PET-MAD-S 1.6 (machine-learned potential) run on delta′-LiAl3 (space group Pm-3m) finished: unit-cell volume (4 atoms) = 64.00 Å³
DFT-PBEsol run on GaB4As4Sb (space group I-4) finished: unit-cell volume = 318.2 Å³, number of formula units Z = 2
DFT-PBE run on Mg8SSe4Te3 (space group P3m1) finished: unit-cell volume (16 atoms) = 464.4 Å³
DFT (r2SCAN) run on V2Rh3Ir3 (space group Pmmm) finished: unit-cell volume (8 atoms) = 109.0 Å³
PET-OMAD-S (machine-learned potential) run on ZrCu2Ga (space group P4/mmm) finished: unit-cell volume = 60.44 Å³, number of formula units Z = 1
DFT-PBEsol run on Rb6ClBr5 (space group C2/m) finished: unit-cell volume = 795.2 Å³, number of formula units Z = 2
DFT (r2SCAN) run on Ba2AlTaO6 (space group Fm-3m) finished: unit-cell volume = 507.2 Å³, number of atoms in the cell = 40, volume per atom = 12.68 Å³
optB88-vdW run on PbTa2O6 (space group P4/mmm) finished: unit-cell volume (Z = 1) = 126.8 Å³
r²SCAN+D3(BJ) run on HfZrS4 (space group C2/c) finished: unit-cell volume (24 atoms) = 541.0 Å³
DFT (r2SCAN) run on RhBe (space group P213) finished: unit-cell volume = 88.32 Å³, number of atoms in the cell = 8
hybrid DFT (HSE06) run on Na3CrF6 (space group R-3) finished: unit-cell volume (hexagonal axes, 60 atoms) = 808.2 Å³, volume per atom = 13.47 Å³
DFT (r2SCAN) run on CaPdCuGa2 (space group I-4m2) finished: unit-cell volume = 184.6 Å³, number of atoms in the cell = 10
r²SCAN+SOC run on Ta4Nb2C3 (space group P3m1) finished: unit-cell volume (9 atoms) = 125.1 Å³
hybrid DFT (HSE06) run on MgCdZn2S4 (space group Cm) finished: unit-cell volume = 350.8 Å³, number of atoms in the cell = 16
PET-OMat-S (machine-learned potential) run on Cd3Hg2S4Te (space group Imm2) finished: unit-cell volume = 566.6 Å³, number of formula units Z = 2, volume per atom = 28.33 Å³
SevenNet-0 (machine-learned potential) run on Ge2Hg2STe3 (space group P4/mmm) finished: unit-cell volume = 218.0 Å³, number of atoms in the cell = 8